DFT results

Within r2SCAN+rVV10, C13H16N4PtS4 (P-1, no. 2) is found to have a mean atoms-in-molecules (AIM) basin volume for N of 15.7 Å³, a mean atoms-in-molecules (AIM) basin volume for H of 6.4 Å³, a mean atoms-in-molecules (AIM) basin volume for Pt of 21.4 Å³, a mean atoms-in-molecules (AIM) basin volume for C of 8.8 Å³ and a mean atoms-in-molecules (AIM) basin volume for S of 26.3 Å³. Ca2Au3Zn4Ga (P-4m2, no. 115) was studied in r²SCAN, where its mean atoms-in-molecules (AIM) basin volume for Ca equals 14.4 Å³, its mean atoms-in-molecules (AIM) basin volume for Au equals 27.9 Å³, its mean atoms-in-molecules (AIM) basin volume for Zn equals 16.2 Å³ and its mean atoms-in-molecules (AIM) basin volume for Ga equals 19.3 Å³. EuCo3O6 (C2/m, no. 12) was studied in r2SCAN+U, where its mean atoms-in-molecules (AIM) basin volume for Eu equals 16.5 Å³, its mean atoms-in-molecules (AIM) basin volume for Co equals 7.1 Å³ and its mean atoms-in-molecules (AIM) basin volume for O equals 12.2 Å³. RbSrTiCl6 (Cc, no. 9) was studied in r2SCAN+U+rVV10, where its mean atoms-in-molecules (AIM) basin volume for Rb equals 25.9 Å³, its mean atoms-in-molecules (AIM) basin volume for Sr equals 20.5 Å³, its mean atoms-in-molecules (AIM) basin volume for Ti equals 9.4 Å³ and its mean atoms-in-molecules (AIM) basin volume for Cl equals 30.2 Å³.